DFT results

formula	space group	theory	result
Sc4As2SeS	P2/m	DFT-r2SCAN	L* 60; CIE 1976 a* coordinate -1; b* coordinate in CIELAB colour space -6; C* (CIELAB color) 6
ScAlSi	Pnma	DFT-r2SCAN	L* 77; CIE 1976 a* coordinate 1; b* coordinate in CIELAB colour space 0.00; C* (CIELAB color) 1
Ca3Ag6In5	Immm	DFT-r2SCAN	L* 85; CIE 1976 a* coordinate -3; b* coordinate in CIELAB colour space 6; C* (CIELAB color) 6
Ba2Zn3	Cmce	DFT-r2SCAN	L* 79; CIE 1976 a* coordinate 3; b* coordinate in CIELAB colour space -2; C* (CIELAB color) 3
Hf3Ni2CuAl3	P-62m	DFT-r2SCAN	L* 81; CIE 1976 a* coordinate 0.00; b* coordinate in CIELAB colour space -1; C* (CIELAB color) 1
Mg3Ir3Si8	F-43m	DFT-r2SCAN	L* 72; b* coordinate in CIELAB colour space 6; C* (CIELAB color) 10
LaIr4Ge2	P42/mnm	DFT-r2SCAN	L* 78; CIE 1976 a* coordinate -1; b* coordinate in CIELAB colour space -1; C* (CIELAB color) 1
BaSr2LaRh	P4/mmm	DFT-r2SCAN	L* 76; CIE 1976 a* coordinate 0.00; b* coordinate in CIELAB colour space -5; C* (CIELAB color) 5
Au2Zn4Sn	P42/mnm	DFT-r2SCAN	L* 90; CIE 1976 a* coordinate 0.00; b* coordinate in CIELAB colour space 2; C* (CIELAB color) 2
YNb2Si2	I4/mmm	DFT-r2SCAN	L* 78; CIE 1976 a* coordinate 0.00; b* coordinate in CIELAB colour space 2; C* (CIELAB color) 2
Y5AlSi5	Cmcm	DFT-r2SCAN	L* 75; CIE 1976 a* coordinate -2; b* coordinate in CIELAB colour space 2; C* (CIELAB color) 3
La6Pt5Au	C2/m	DFT-r2SCAN	L* 91; CIE 1976 a* coordinate -16; b* coordinate in CIELAB colour space 62; C* (CIELAB color) 64
La4SiTeS2	P2/m	r2SCAN+rVV10	L* 58; CIE 1976 a* coordinate 3; b* coordinate in CIELAB colour space -2; C* (CIELAB color) 4
BaAu6Sb4	P-6	DFT-r2SCAN	L* 80; CIE 1976 a* coordinate 1; b* coordinate in CIELAB colour space 0.00; C* (CIELAB color) 1
Co3Pt	Pmm2	DFT-r2SCAN	L* 86; CIE 1976 a* coordinate -1; b* coordinate in CIELAB colour space 2; C* (CIELAB color) 2
Sc3Hf5As8	R-3m	DFT-r2SCAN	L* 66; CIE 1976 a* coordinate 0.00; b* coordinate in CIELAB colour space -3; C* (CIELAB color) 3